Simulation summary

Nb2Co2GaSb in I-42d was studied in r²SCAN, where its dimensionless Fröhlich hole–phonon coupling constant equals 0.243, its stabilisation energy of the hole polaron equals 9.8 meV, its m* (hole polaron) equals 0.65 m0 and its mean longitudinal optical phonon energy equals 40 meV. orthorhombic B2CoMn2 in Cmmm, orthorhombic was studied in r²SCAN, where its mean density of states in a window of roughly ±0.4 eV centred on EF equals 0.352 states/eV per atom, its near-EF spin polarization equals 33.53 % and its largest single-site spin moment (m_max) equals 2.806 μB. Within r²SCAN+rVV10 with HSE06 band edges, N at the Te position in monoclinic GeTe6Ti in C2/m, monoclinic (most favourable growth environment for this defect, position 4i, (x, y, z) = (0.37, 0, 0.54)) is found to have a formation energy (charge 0, Fermi level at VBM) of 2.82 eV and a formation energy (charge -1, Fermi level at VBM) of 2.83 eV. Within PBE0, a Ca–N defect pair (Ca_Ga–N_O) in beta-gallium oxide in C2/m, monoclinic (remark: Ca_Ga–N_O(+1) has rearranged away from the named sites; the host may rearrange around Ca_Ga–N_O(+1)) is found to have a binding energy Eb (Ca_Ga′ + N_O•• -> (Ca_Ga–N_O)•, energy cost of separating the pair) of 1.13 eV. Within r²SCAN, a Sn contact to GaN(0001) is found to have an interfacial energy per unit area (γ_int) of 0.97 J/m2. Within r²SCAN, orthorhombic FeIr6Rh5 in Immm, orthorhombic is found to have a partial DOS of Fe 3d states at EF per eV and Fe atom of 0.58, a partial DOS of Rh 4d states at EF per eV and Rh atom of 1.09 and a partial DOS of Ir 5d states at EF per eV and Ir atom of 0.95. Within r²SCAN+rVV10, the (0001) hexagonal HHoI2 surface in P6_3/mmc, hexagonal (remark: 4f levels left out) is found to have a surface χ (semilocal DFT) of 2.78 eV and a surface semilocal IP of 5.98 eV. Within HSE, monoclinic ZnH2C4O4 in C2/c, monoclinic is found to have a calculated direct band gap of 4.72 eV and a calculated band gap with SOC of 4.69 eV. rock-salt barium telluride was studied in r²SCAN and r²SCAN+rVV10, where its εs equals 11.1. orthorhombic BrPa2Se4 in Ima2, orthorhombic was studied in r²SCAN+rVV10, where its magnetic moment per atom equals 0.14 μB per atom. Within r²SCAN, hexagonal Au2SnY in P6_3/mmc, hexagonal is found to have a plasma frequency ωp of 4.63 eV, a root-mean-square Fermi velocity of 6.85 ×10⁵ m/s, a bulk resistivity × electron mean free path of 16.6 ×10⁻¹⁶ Ω m², an ωp,min of 3.56 eV, a maximum plasma frequency of 5.08 eV and a ρ0λ along the best axis of 13.8 ×10⁻¹⁶ Ω m². orthorhombic Ag4Ca3Ga4 in Immm, orthorhombic was studied in r²SCAN, where its mean Ca Bader volume equals 14.4 Å^3, its mean Ag Bader volume equals 24.8 Å^3 and its mean Ga Bader volume equals 23.4 Å^3. Ba4Zr3TiO12 in I4mm was studied in r²SCAN, where its valence band edge slope dE_v/dT at 300 K with fixed lattice parameters equals 0.21 meV/K, its VBM ZPR (fixed lattice) equals 267 meV and its valence band edge shift at 300 K (fixed lattice) equals 284 meV. Within r²SCAN, Sc2Mg3Cu2 in Cmmm (remark: elastically unstable) is found to have a theoretical density of 3.49 g/cm3. monoclinic B8NbV in C2/m, monoclinic (at a pressure of 3 GPa) was studied in revTPSS, where its mean density of states in a window of roughly ±0.2 eV centred on EF equals 0.305 states/eV per atom. the (221) orthorhombic Al6Mn surface in Cmcm, orthorhombic was studied in r²SCAN, where its surface energy γ equals 1.28 J/m2.